Simulation summary

r2SCAN meta-GGA predicts that MgRh2Ir [Imm2] has a reflectance at 450 nm of 69 %, a reflectance at 550 nm of 68 %, a reflectance at 633 nm of 67 % and a reflectance at 650 nm of 67 %.

r2SCAN0 gives K4Cu4SeS3 [Imm2] (remark: doubtful: it includes the strain energy of another functional's geometry) a mixing energy relative to KCuSe and KCuS in the P63/mmc structure of 3.926 meV per atom.

GW (G0W0@r2SCAN) gives Ge a calculated band-gap energy of 0.8 eV.

HSE06 hybrid DFT predicts that a Zn–H defect pair (Zn_Ga–Hᵢ) in InGaZnO₄ [P2/m, no. 10] (ordered alloy) (remark: shallow levels aren't counted) has a most positive stable net charge of 1 e and a lowest stable charge state q_min of 0 e.

r2SCAN meta-GGA gives ordered AgSn₀.₅Ge₀.₅S₂ [Ama2, no. 40] a nearest-neighbour Ge–S distance of 2.21 Å, a nearest-neighbour Ag–S distance of 2.46 Å and a nearest-neighbour Sn–S distance of 2.71 Å.

r2SCAN+rVV10 with HSE06 band edges gives a substitutional Ge impurity at the As site in As₂SeS₂ [P2₁/c, no. 14] (4e site (0.29, 0.67, 0.98)) a PL band width W(300 K) for electron capture by the 0 state of 0.33 eV.

HSE06 with spin–orbit coupling gives BiSb₃Te₃S₃ [Cm, no. 8] an undoped Seebeck coefficient along the third-best conducting direction at 300 K of 203 μV K⁻¹, an undoped Seebeck coefficient along the third-best conducting direction at 600 K of 175 μV K⁻¹ and an undoped Seebeck coefficient along the third-best conducting direction at 900 K of 174 μV K⁻¹.

DFT-LDA gives Nb₇Ru [Im-3m, no. 229] a N(E) within ~0.2 eV of E_F of 0.984 states/eV per atom.

MS1 predicts that Co₂Au₂GaSb [P-6m2, no. 187] (remark: doubtful: it includes the strain energy of another functional's geometry) has a formation energy from the elements of 0.1 eV atom⁻¹.

HSE06 hybrid DFT predicts that the (0001) NaLuS₂ surface [R-3m, no. 166] (top layer a half layer of Na, then S, from the bulk band edges) has a conduction band minimum below the vacuum level of 0.2 eV.

r2SCAN+rVV10 with HSE06 band edges gives cubic FeRh(100)/tetragonal CaO₂(001) (remark: this method failed a lab check: a barrier's change between two metals on one substrate) a Φ_Bn of 3.99 eV and a Φ_Bp of 1.12 eV.

HSE06 hybrid DFT predicts that NbPOCl₈ [Pnma, no. 62] has a calculated band-gap energy of 3.6 eV.

r2SCAN meta-GGA predicts that Rb3Cd2Cl2F5 [I4/mmm] has a V_zz at the Cd nucleus of -3.12 ×10²¹ V/m², an asymmetry parameter of the electric field gradient at Cd of 0.00, a V_zz at the Cl nucleus of 7.90 ×10²¹ V/m², an asymmetry parameter of the electric field gradient at Cl of 0.00, a magnitude of e²qQ/h at the Cl site of 15.6 MHz and a highest nuclear quadrupole resonance frequency of chlorine of 7.80 MHz.

HSE06 hybrid DFT predicts that HgGaF₆ [P-1, no. 2] has a largest unsigned sphere-projected magnetic moment among mercury sites of 0.37 Bohr magnetons and a largest unsigned sphere-projected magnetic moment among fluorine sites of 0.16 Bohr magnetons.

HSE06 with spin–orbit coupling predicts that p-type carriers in AgGaSeS [I2₁2₁2₁, no. 24] has a 600 K Seebeck coefficient when doped to 1e+18 carriers per cubic centimeter of 672 μV K⁻¹, a 600 K Seebeck coefficient when doped to 1e+19 carriers per cubic centimeter of 476 μV K⁻¹, a 600 K Seebeck coefficient when doped to 1e+20 carriers per cubic centimeter of 290 μV K⁻¹ and a 600 K Seebeck coefficient when doped to 1e+21 carriers per cubic centimeter of 140 μV K⁻¹.

HSE06 hybrid DFT predicts that Sb2Se [Cmm2] has a calculated band gap in the presence of spin-orbit coupling of 0.00 eV.

r2SCAN+rVV10 predicts that CuZn(110) deposited on LiNbO₃(11−20) (remark: this method failed a lab check: a work of adhesion's change between two substrates) has a work of separation W_sep of 0.74 J m⁻², a W_adh (upper limit 2 × metal surface energy) of 0.74 J m⁻² and a wetting angle of 123 degrees.

SevenNet-0 (machine-learned potential) gives NbRh₃Ga₂ [P4/mmm, no. 123] a lowest zone-center optical phonon frequency (negative if imaginary) of 68.71 cm^-1.

DFT (PBEsol) gives AuAlS₂ [C2/c, no. 15] (under biaxial strain of +1.5% in the (001) plane) (remark: doubtful) a static ε_r of 13.

an index that was given by hand gives ordered GeTe₀.₇₅S₀.₂₅ [R3m, no. 160] (gap: HSE06, wavelength: 1310, height: 262) (remark: with an index that was given by hand) a smallest centre-to-centre separation of a waveguide pair at λ = 1310 nm of 434 nm and a max. principal RI (λ = 1310 nm) of 5.85.

r2SCAN+rVV10 predicts that Ni₂AsSe₂ [P6₃/mmc, no. 194] has a nearest-neighbour Ni–Se distance of 2.36 Å and a nearest-neighbour Ni–As distance of 2.43 Å.

r2SCAN+U predicts that Mg2MnWO6 [R3] has a shear modulus of 76 GPa and an E of 196 GPa.

r2SCAN meta-GGA gives As migration by the interstitial mechanism in HfO2 (polar orthorhombic, charge -1) (remark: this method missed its lab check) a barrier height for migration in the [1 0 0] direction of 0.56 eV.

r2SCAN+rVV10 with HSE06 band edges predicts that an interstitial H atom in Rb₂SeI₂Cl₄ [I4/m, no. 87] has a transition level ε(+/0) measured from the VBM of 0.93 eV and a transition level ε(+/0) measured down from the CBM of 1.07 eV.

r2SCAN+U+rVV10 predicts that Cr₃TeI₇ [P3m1, no. 156] has a V_zz at the Cr nucleus of -1.35 ×10²¹ V/m², an asymmetry parameter of the electric field gradient at Cr of 0.07, a magnitude of e²qQ/h at the Cr site of 4.89 MHz, a highest nuclear quadrupole resonance frequency of chromium of 2.45 MHz, a V_zz at the Te nucleus of -6.53 ×10²¹ V/m² and an asymmetry parameter of the electric field gradient at Te of 0.00.

r2SCAN+rVV10 predicts that C15H20N2O [Cc] has a hole effective mass at 6° from [101] of 20 mₑ and a hole eff. mass (b direction) of 48 mₑ.

r2SCAN meta-GGA predicts that AgHfO(AsO₄) [C2/c, no. 15] has a V_zz at the Ag nucleus of -9.89 ×10²¹ V/m², an asymmetry parameter of the electric field gradient at Ag of 0.78, a V_zz at the Hf nucleus of -42.3 ×10²¹ V/m², an asymmetry parameter of the electric field gradient at Hf of 0.28, a magnitude of e²qQ/h at the Hf site of 3448 MHz and a highest nuclear quadrupole resonance frequency of hafnium of 733 MHz.

r2SCAN meta-GGA gives CaAu₄Si [Cmcm, no. 63] a N(E_F) with SOC of 0.38 per eV per atom.

r2SCAN meta-GGA predicts that TaNbSi2P2 [P4mm] has a K_0 of 180 GPa.

r2SCAN meta-GGA predicts that SrAl₂Si₂ [P6₃/mmc, no. 194] has a wavelength of the dip in reflectivity of 740 nm and a dip reflectance of 39 %.

r2SCAN with HSE06 band edges gives a substitutional Cr impurity at the Ga site in α-Ga₄GeO₈ (Wyckoff position 4i (0.24, 0, 0.64), at the chemical potential limit that most favours the defect) (remark: further charges may be stable) a formation energy (charge +1, Fermi level at VBM) of -1.67 eV and a formation energy (charge 0, Fermi level at VBM) of -0.03 eV.

HSE06 with spin–orbit coupling predicts that n-type carriers in glaserite-type K₃LuV₂O₈ has a 600 K Seebeck coefficient when doped to 1e+18 carriers per cubic centimeter of -711 μV K⁻¹, a 600 K Seebeck coefficient when doped to 1e+19 carriers per cubic centimeter of -513 μV K⁻¹, a 600 K Seebeck coefficient when doped to 1e+20 carriers per cubic centimeter of -318 μV K⁻¹ and a 600 K Seebeck coefficient when doped to 1e+21 carriers per cubic centimeter of -144 μV K⁻¹.